DFT results

According to r²SCAN with HSE06 band edges, an O interstitial in post-aragonite barium carbonate (Δμ at the growth limit of lowest defect ΔH$_{f}$) (remark: further charges may be stable) has a defect formation enthalpy with the Fermi energy at midgap of 1.41 eV.

At the PET-OMAD-S (machine-learned potential) level, BePbSSe in R3m shows a polycrystalline shear modulus in the Voigt-Reuss-Hill approximation of 9.95 GPa, a VRH-averaged elastic modulus E of 25.80 GPa, an elastic stiffness constant C$_{11}$ of 98.67 GPa, an elastic stiffness constant C$_{12}$ of 38.41 GPa, an elastic stiffness constant C$_{13}$ of 4.35 GPa and an elastic stiffness constant C$_{33}$ of 9.20 GPa.

According to r²SCAN+rVV10, R-3m BaNiF6(11-20) on P21/c ZrO2(11-1) has a work of separation per unit area of 0.80 J/m², a minimum interfacial distance of 2.24 Å and an interface dipole potential step ΔV of 0.10 eV.

At the r²SCAN+rVV10 level, AgLaSrTe$_{2}$S in Cmcm shows a cell volume per atom of 29 Å^3/atom.

At the DFT (r2SCAN) level, ZrPd$_{2}$Ge in Cmcm shows an absorption cross section per unit volume of a small sphere in water from 400 to 700 nm of 14 μm²/μm³ and an absorption cross section per unit volume of a small sphere in water from 700 to 1350 nm of 4.7 μm²/μm³.

At the DFT-PBEsol level, VW$_{4}$NbC$_{6}$ in P$\bar{6}$m2 shows a formation energy of -0.2 eV per atom.

At the r²SCAN with the gap of HSE06, with independent particles level, geikielite (magnesium titanate) in R$\bar{3}$ shows a 633 nm k value of the film of 0.00 and a real part of the film's complex refractive index at 633 nm of 2.09.

According to HSE06+D3, Cu2CdGeTe3Se in Cm has a cell volume per atom of 26 Å^3/atom.